We ran DFT (r2SCAN) on Ca₂GaPt₂ (C2/c) and found that its Ca root mean square displacement (1D RMSD) at 0 K is 0.052 Å, its Pt root mean square displacement (1D RMSD) at 0 K is 0.033 Å and its Ga root mean square displacement (1D RMSD) at 0 K is 0.043 Å. We ran DFT (r2SCAN) on Na2CoSe2 (Ibam) and found that its Na root mean square displacement (1D RMSD) at 0 K is 0.077 Å, its Co root mean square displacement (1D RMSD) at 0 K is 0.049 Å and its Se root mean square displacement (1D RMSD) at 0 K is 0.049 Å. When Cd₂Se₃Zn (Imm2) is calculated with r²SCAN+rVV10, the Cd root mean square displacement (1D RMSD) at 0 K is 0.047 Å, the Zn root mean square displacement (1D RMSD) at 0 K is 0.050 Å and the Se root mean square displacement (1D RMSD) at 0 K is 0.045 Å. When layered LiNbO₂ is calculated with DFT (r2SCAN), the Li root mean square displacement (1D RMSD) at 0 K is 0.087 Å, the Nb root mean square displacement (1D RMSD) at 0 K is 0.028 Å and the O root mean square displacement (1D RMSD) at 0 K is 0.050 Å. When O₆Sc₃Y (P2₁/m) is calculated with DFT (r2SCAN), the Y root mean square displacement (1D RMSD) at 0 K is 0.034 Å, the Sc root mean square displacement (1D RMSD) at 0 K is 0.040 Å and the O root mean square displacement (1D RMSD) at 0 K is 0.053 Å. We ran r²SCAN+rVV10 on Tl2SiSe3 (P-1) and found that its Tl root mean square displacement (1D RMSD) at 0 K is 0.050 Å, its Si root mean square displacement (1D RMSD) at 0 K is 0.051 Å and its Se root mean square displacement (1D RMSD) at 0 K is 0.051 Å. We ran r²SCAN+rVV10 on MnGeSe4 (P2/m) and found that its Mn root mean square displacement (1D RMSD) at 0 K is 0.043 Å, its Ge root mean square displacement (1D RMSD) at 0 K is 0.044 Å and its Se root mean square displacement (1D RMSD) at 0 K is 0.043 Å. When As₆Hf₄O₂₄Sr (R-3) is calculated with DFT (r2SCAN), the Sr root mean square displacement (1D RMSD) at 0 K is 0.055 Å, the Hf root mean square displacement (1D RMSD) at 0 K is 0.030 Å, the As root mean square displacement (1D RMSD) at 0 K is 0.036 Å and the O root mean square displacement (1D RMSD) at 0 K is 0.064 Å. We ran DFT (r2SCAN) on Cd₂MgS₃ (Imm2) and found that its Mg root mean square displacement (1D RMSD) at 0 K is 0.060 Å, its Cd root mean square displacement (1D RMSD) at 0 K is 0.046 Å and its S root mean square displacement (1D RMSD) at 0 K is 0.053 Å. When TiO(IO3)2 (Cmc21) is calculated with r²SCAN+rVV10, the Ti root mean square displacement (1D RMSD) at 0 K is 0.040 Å, the I root mean square displacement (1D RMSD) at 0 K is 0.035 Å and the O root mean square displacement (1D RMSD) at 0 K is 0.063 Å. When Sr2SnN2 (Cmce) is calculated with DFT (r2SCAN), the Sr root mean square displacement (1D RMSD) at 0 K is 0.041 Å, the Sn root mean square displacement (1D RMSD) at 0 K is 0.036 Å and the N root mean square displacement (1D RMSD) at 0 K is 0.062 Å. We ran DFT (r2SCAN) on RuSbZr (F-43m) and found that its Zr root mean square displacement (1D RMSD) at 0 K is 0.039 Å, its Ru root mean square displacement (1D RMSD) at 0 K is 0.036 Å and its Sb root mean square displacement (1D RMSD) at 0 K is 0.035 Å. When antiperovskite Sc3InN (Pm-3m) is calculated with DFT (r2SCAN), the Sc root mean square displacement (1D RMSD) at 0 K is 0.043 Å, the In root mean square displacement (1D RMSD) at 0 K is 0.036 Å and the N root mean square displacement (1D RMSD) at 0 K is 0.054 Å. When NaP₂ (C2/m) is calculated with DFT (r2SCAN), the Na root mean square displacement (1D RMSD) at 0 K is 0.078 Å and the P root mean square displacement (1D RMSD) at 0 K is 0.055 Å. We ran DFT (r2SCAN) on Heusler InLuPd₂ and found that its Lu root mean square displacement (1D RMSD) at 0 K is 0.034 Å, its Pd root mean square displacement (1D RMSD) at 0 K is 0.044 Å and its In root mean square displacement (1D RMSD) at 0 K is 0.038 Å. We ran DFT (r2SCAN) on KCu4S3 (P4/mmm) and found that its K root mean square displacement (1D RMSD) at 0 K is 0.065 Å, its Cu root mean square displacement (1D RMSD) at 0 K is 0.058 Å and its S root mean square displacement (1D RMSD) at 0 K is 0.054 Å.